Calculated properties

With r2SCAN+rVV10 with HSE06 band edges, we obtain for a nitrogen-for-selenium substitution (N<sub>Se</sub>) in HgInAsSe (space group R3m) (in the growth that favours it most) a ΔH<sub>f</sub> (E<sub>F</sub> = E<sub>VBM</sub> + E<sub>g</sub>/2) of 3.49 eV.
With r2SCAN with HSE06 band edges, we obtain for a tin antisite on the germanium site (Sn<sub>Ge</sub>) in Ag<sub>2</sub>SnGeS<sub>4</sub> (space group Pmn2<sub>1</sub>) (in the growth that favours it most) a ΔH<sub>f</sub> (E<sub>F</sub> = E<sub>VBM</sub> + E<sub>g</sub>/2) of 0.26 eV.
Calculations on Cd on Li's site in Li2CdSiS4 (space group Pmn21) (in the growth that favours it most) with r2SCAN with HSE06 band edges yield a ΔH<sub>f</sub> (E<sub>F</sub> = E<sub>VBM</sub> + E<sub>g</sub>/2) of -0.01 eV.
With r2SCAN with HSE06 band edges, we obtain for interstitial H in CdZn4S5 (space group P3m1) (in the growth that favours it most) a ΔH<sub>f</sub> (E<sub>F</sub> = E<sub>VBM</sub> + E<sub>g</sub>/2) of 1.90 eV.
With r2SCAN with HSE06 band edges, we obtain for a vacant oxygen site (Va<sub>O</sub>) in Y<sub>3</sub>CuO<sub>6</sub> (space group P-1) (site 2i at 0.48 0.74 0.98, in equilibrium with the phases into which the crystal would decompose) (remark: further charges may be stable) a ΔH<sub>f</sub> (E<sub>F</sub> = E<sub>VBM</sub> + E<sub>g</sub>/2) of 1.21 eV.
Calculations on a strontium antisite on the indium site (Sr<sub>In</sub>) in SrIn<sub>2</sub>S<sub>4</sub> (space group Fddd) (site 32h at 0.09 0 0.95, in the growth that favours it most) with r2SCAN+rVV10 with HSE06 band edges (remark: further charges may be stable) yield a ΔH<sub>f</sub> (E<sub>F</sub> = E<sub>VBM</sub> + E<sub>g</sub>/2) of 1.44 eV.
Calculations on a chlorine-for-sulfur substitution (Cl<sub>S</sub>) in Sc<sub>2</sub>S<sub>3</sub> (space group Fddd) (site 16e at 0.37 0.12 0.12, in the growth that favours it most) with r2SCAN with HSE06 band edges (remark: further charges may be stable) yield a ΔH<sub>f</sub> (E<sub>F</sub> = E<sub>VBM</sub> + E<sub>g</sub>/2) of -0.49 eV.
With r2SCAN+rVV10 with HSE06 band edges, we obtain for a vacant selenium site (Va<sub>Se</sub>) in SbAsTeSe<sub>2</sub> (space group R3m) (site 3a at 0 0 0.39, in the growth that favours it most) (remark: further charges may be stable) a ΔH<sub>f</sub> (E<sub>F</sub> = E<sub>VBM</sub> + E<sub>g</sub>/2) of 0.95 eV.